First-principles data

compound & symmetry & method & remark & result \\
\hline
HgP$_2$ & P6$_3$/mmc, no. 194 & HSE06+D3(BJ) & - & volume of the conventional unit cell 125.9 Å³; number of atoms in the cell 6 \\
In$_2$CdGeP$_4$ & I$\bar{4}$, no. 82 & r2SCAN+rVV10 & - & volume of the conventional unit cell (16 atoms) 381.3 Å³ \\
Ge$_3$Hf$_3$N$_8$ & Cc, no. 9 & DFT-r2SCAN & - & volume of the conventional unit cell 814.7 Å³; number of formula units Z 4 \\
RhAuCl$_4$ & C2/c, no. 15 & r2SCAN+rVV10 & - & volume of the conventional unit cell (Z = 4) 643.0 Å³ \\
CoCr$_3$Ta$_2$ & R$\bar{3}$m, no. 166 & MACE-MPA-0 (machine-learned potential) & - & volume of the conventional unit cell (hexagonal axes, Z = 3) 244.9 Å³ \\
MoZr$_4$HfSi$_4$ & P4/m, no. 83 & DFT-r2SCAN & - & volume of the conventional unit cell (10 atoms) 177.7 Å³ \\
Co$_6$MoV & P$\bar{6}$m2, no. 187 & DFT-r2SCAN & - & volume of the conventional unit cell (8 atoms) 88.24 Å³ \\
W$_3$Se$_3$S$_2$Te & Cm, no. 8 & GFN1-xTB (tight binding) & doubtful: it relaxed to a cell whose proportions differ from the given one's by over 8% & volume of the conventional unit cell (18 atoms) 324.3 Å³ \\
Zn$_4$CaSi$_3$ & P4/mmm, no. 123 & DFT-r2SCAN & - & volume of the conventional unit cell (8 atoms) 139.4 Å³ \\
germanium dioxide & Pna2$_1$, no. 33 & PET-OMAD-S (machine-learned potential) & - & volume of the conventional unit cell (Z = 4) 187.0 Å³ \\
GaTeCl & Pmn2$_1$, no. 31 & r2SCAN+D4 & - & volume of the conventional unit cell (6 atoms) 184.3 Å³; volume per atom 30.71 Å³ \\
Pd$_4$Mo & R$\bar{3}$m, no. 166 & DFT-PBEsol & - & volume of the conventional unit cell (hexagonal axes, Z = 3) 219.6 Å³ \\
Co$_2$FeTa & P4/mmm, no. 123 & DFT-r2SCAN & - & volume of the conventional unit cell 51.96 Å³; number of formula units Z 1; volume per atom 12.99 Å³ \\
Rh$_3$P$_3$I$_4$Cl$_2$ & Cm, no. 8 & DFT (LDA) & - & volume of the conventional unit cell (Z = 2) 548.2 Å³ \\
CsTe$_2$O$_6$ & R$\bar{3}$m, no. 166 & MACE-MPA-0 (machine-learned potential) & doubtful & volume of the conventional unit cell (hexagonal axes) 884.0 Å³; number of atoms in the cell 54 \\
Zr$_3$GeSi & Cmmm, no. 65 & DFT-r2SCAN & - & volume of the conventional unit cell 382.1 Å³; number of formula units Z 4 \\
Ni$_2$CoFeMn$_2$ & P3m1, no. 156 & DFT-r2SCAN & - & volume of the conventional unit cell 71.74 Å³; number of atoms in the cell 6 \\
GaMo$_4$C$_3$ & P6$_3$/mmc, no. 194 & DFT-r2SCAN & - & volume of the conventional unit cell 193.0 Å³; number of formula units Z 2 \\
ZnTi$_2$N & Cmcm, no. 63 & DFT-r2SCAN & - & volume of the conventional unit cell 201.3 Å³; number of formula units Z 4; volume per atom 12.58 Å³ \\
Sn$_3$As$_2$Se$_6$ & P$\bar{3}$, no. 147 & DFT-PBEsol & - & volume of the conventional unit cell (Z = 1) 300.8 Å³; volume per atom 27.35 Å³ \\
In$_3$Co & P4$_2$/mnm, no. 136 & DFT-PBEsol & - & volume of the conventional unit cell (16 atoms) 321.0 Å³ \\
SnInCu$_2$ & P4/mmm, no. 123 & DFT-r2SCAN & - & volume of the conventional unit cell (4 atoms) 70.88 Å³ \\
ErAu2Sn & I4/mmm & HSE12s & - & volume of the conventional unit cell 169.7 Å³; number of formula units Z 2 \\
Be$_2$Li$_3$F$_7$ & R$\bar{3}$, no. 148 & DFT-r2SCAN & - & volume of the conventional unit cell (hexagonal axes, 36 atoms) 410.0 Å³ \\